Computed values

r2SCAN meta-GGA gives monoclinic Sr₂PtGe [P2₁/m, No. 11] a V_zz(Ge) of 3.91 ×10²¹ V/m², an absolute value of the nuclear quadrupole coupling constant of germanium of 18.5 MHz and a highest zero-field quadrupole resonance frequency of the Ge nuclei of 3.04 MHz.
r2SCAN meta-GGA gives LaAuAl2 [Cmcm] a V_zz(La) of 9.91 ×10²¹ V/m², a La-site field-gradient asymmetry parameter of 0.37, an absolute value of the nuclear quadrupole coupling constant of lanthanum of 49.3 MHz, a highest zero-field quadrupole resonance frequency of the La nuclei of 10.4 MHz, a V_zz(Al) of 0.97 ×10²¹ V/m² and an Al-site field-gradient asymmetry parameter of 0.83.
r2SCAN meta-GGA predicts that tetragonal HfZrCo₂Ir₂Zn₂ [P4̄m2, No. 115] has a V_zz(Hf) of -1.15 ×10²¹ V/m², an absolute value of the nuclear quadrupole coupling constant of hafnium of 93.4 MHz, a highest zero-field quadrupole resonance frequency of the Hf nuclei of 19.8 MHz, a V_zz(Zr) of -0.53 ×10²¹ V/m² and a Zr-site field-gradient asymmetry parameter of 0.26.
r2SCAN+U+rVV10 predicts that monoclinic FeGeF₄ [C2/c, No. 15] has a V_zz(Fe) of 15.0 ×10²¹ V/m², a Fe-site field-gradient asymmetry parameter of 0.17, a V_zz(Ge) of -10.9 ×10²¹ V/m², a Ge-site field-gradient asymmetry parameter of 0.52, an absolute value of the nuclear quadrupole coupling constant of germanium of 51.4 MHz and a highest zero-field quadrupole resonance frequency of the Ge nuclei of 8.38 MHz.
r2SCAN+rVV10 predicts that monoclinic C₁₀H₈CdN₂O₂S₂ [P2₁/c, No. 14] has a V_zz(O) of 25.7 ×10²¹ V/m², an O-site field-gradient asymmetry parameter of 0.36, an absolute value of the nuclear quadrupole coupling constant of oxygen of 15.9 MHz, a highest zero-field quadrupole resonance frequency of the O nuclei of 4.66 MHz, a V_zz(S) of 19.6 ×10²¹ V/m² and a S-site field-gradient asymmetry parameter of 0.47.
r2SCAN+U gives BaCu2(PO4)2 [P-1] a V_zz(Ba) of 11.4 ×10²¹ V/m², a Ba-site field-gradient asymmetry parameter of 0.63, an absolute value of the nuclear quadrupole coupling constant of barium of 65.0 MHz, a highest zero-field quadrupole resonance frequency of the Ba nuclei of 34.6 MHz, a V_zz(Cu) of -17.3 ×10²¹ V/m² and a Cu-site field-gradient asymmetry parameter of 0.14.
r2SCAN meta-GGA predicts that Er2O2S [P-3m1] has a V_zz(O) of -1.66 ×10²¹ V/m², an O-site field-gradient asymmetry parameter of 0.00, an absolute value of the nuclear quadrupole coupling constant of oxygen of 1.03 MHz, a highest zero-field quadrupole resonance frequency of the O nuclei of 0.308 MHz, a V_zz(S) of 1.80 ×10²¹ V/m² and a S-site field-gradient asymmetry parameter of 0.00.
r2SCAN meta-GGA predicts that tetragonal Ba₃SrCl₄F₄ [P4mm, No. 99] has a V_zz(Sr) of 1.70 ×10²¹ V/m², a Sr-site field-gradient asymmetry parameter of 0.00, an absolute value of the nuclear quadrupole coupling constant of strontium of 12.6 MHz and a highest zero-field quadrupole resonance frequency of the Sr nuclei of 2.09 MHz.
r2SCAN+rVV10 gives cubic Fr₂TaBr₆ [Fm3̄m, No. 225] a V_zz(Br) of 18.1 ×10²¹ V/m², a Br-site field-gradient asymmetry parameter of 0.31, an absolute value of the nuclear quadrupole coupling constant of bromine of 135 MHz and a highest zero-field quadrupole resonance frequency of the Br nuclei of 68.7 MHz.
r2SCAN+rVV10 gives monoclinic C₁₃H₁₈BrClO₃ [P2₁, No. 4] a V_zz(Br) of 69.7 ×10²¹ V/m², a Br-site field-gradient asymmetry parameter of 0.02, an absolute value of the nuclear quadrupole coupling constant of bromine of 520 MHz, a highest zero-field quadrupole resonance frequency of the Br nuclei of 260 MHz, a V_zz(Cl) of 32.9 ×10²¹ V/m² and a Cl-site field-gradient asymmetry parameter of 0.01.
r2SCAN+rVV10 gives monoclinic CoIrBi₆ [C2/m, No. 12] a V_zz(Co) of 0.82 ×10²¹ V/m², a Co-site field-gradient asymmetry parameter of 0.91, an absolute value of the nuclear quadrupole coupling constant of cobalt of 8.34 MHz and a highest zero-field quadrupole resonance frequency of the Co nuclei of 1.63 MHz.
r2SCAN meta-GGA predicts that cubic MgZn₃S₄ [P4̄3m, No. 215] has a V_zz(Mg) of 0.00 ×10²¹ V/m², a V_zz(Zn) of -0.88 ×10²¹ V/m², a Zn-site field-gradient asymmetry parameter of 0.00, an absolute value of the nuclear quadrupole coupling constant of zinc of 2.59 MHz, a highest zero-field quadrupole resonance frequency of the Zn nuclei of 0.778 MHz and a V_zz(S) of -4.61 ×10²¹ V/m².